sodium nitrate (NaNO3) (space group Cc, No. 9) / DFT (PBEsol) / largest longitudinal piezoelectric stress coefficient e: 0.36 C/m² / largest longitudinal piezoelectric strain coefficient d: 12.6 pC/N / largest longitudinal piezoelectric voltage coefficient g: 232.6 mV m/N / largest piezoelectric shear coefficient of any cut: 20.8 pC/N / hydrostatic piezoelectric coefficient: 8.7 pC/N